Calculated properties

Within r2SCAN+rVV10, Cl3 Ir1 S1 [#8] is found to have a cell volume V (20 atoms) of 466.8 Å³. Nb2 Se1 [#129] was studied in r2SCAN+rVV10, where its cell volume V equals 114.0 Å³ and its number of formula units Z equals 2. Within PBE+D3(BJ), In2GaSe2S2 [P3m1] is found to have a cell volume V of 178.4 Å³, a number of formula units Z of 1 and a volume per atom of 25.48 Å³. ferroelectric tin hexathiohypodiphosphate was studied in r2SCAN+rVV10, where its cell volume V (Z = 2) equals 467.0 Å³. Ba3Fe4WO12 [P312] was studied in r2SCAN+U, where its cell volume V (20 atoms) equals 353.6 Å³. molybdenum mononitride (MoN) [#194] was studied in BEEF-vdW, where its cell volume V equals 81.36 Å³ and its number of atoms in the cell equals 8. Fe4 Ni5 Si3 [#44] was studied in r²SCAN, where its cell volume V equals 265.4 Å³, its number of atoms in the cell equals 24 and its volume per atom equals 11.06 Å³. Co2GaTaS6 [I41/amd] was studied in r2SCAN+rVV10, where its cell volume V equals 1392 Å³ and its number of formula units Z equals 8.